Calculated properties

[BEEF-vdW] ThNa2Br6 (P-31m): lowest optical phonon at the zone centre (negative if imaginary) = 50.63 cm⁻¹
[HSE12s] PdNi7Zr4Sb4 (Cmc21), long dopant–dopant distance: density of states within about 0.4 eV of the Fermi level = 0.437 states/eV per atom
[DFT (r2SCAN)] VPt5P (P4/mmm): resistivity times mean free path along worst axis = 28.7 ×10⁻¹⁶ Ω m², spin polarisation of current = 14 %
[DFT (r2SCAN)] Ni2CoTa (Pmmn): formation energy = -0.26 eV/atom
[DFT (LDA)] HgCu2SiS4 (I-42m): mean electron effective mass = 0.12 m_e
[DFT (r2SCAN)] ordered In0.8Ga0.2As0.2Sb0.8 (R3m) (remark: without LO-TO splitting): highest zone-center phonon frequency = 211 cm-1
[hybrid DFT (HSE06)] Tl4ZrO4 (P-1): calculated least direct gap = 2.56 eV
[r2SCAN+rVV10] HgTl2SiS4 (I-42m): hole mass (in the ab plane) = 0.70 m_e, hole mass (along c) = 4.0 m_e
[r2SCAN+rVV10 with HSE06 band edges] hexagonal Nd2O3(0001)/hexagonal Sr3GaN3(0001) heterointerface (remark: 4f levels left out): valence offset (film less substrate) = -1.59 eV, conduction offset (film less substrate) = 2.26 eV
[r2SCAN+SOC] Rh6MgSi4 (P-6m2): formation energy = -0.84 eV/atom
[DFT (r2SCAN)] PdNi3La2Ge4 (P-4m2): plasma frequency = 4.16 eV, rms Fermi velocity = 4.35 ×10⁵ m/s, resistivity times mean free path = 12.9 ×10⁻¹⁶ Ω m², lowest plasma frequency = 2.79 eV, highest plasma frequency = 4.70 eV, resistivity times mean free path along best axis = 10.3 ×10⁻¹⁶ Ω m²
[DFT (r2SCAN)] CuPt4PdFe2 (P4mm): mean Bader basin volume (Fe) = 9.9 Å³, mean Bader basin volume (Pd) = 14.3 Å³, mean Bader basin volume (Pt) = 17.2 Å³, mean Bader basin volume (Cu) = 10.2 Å³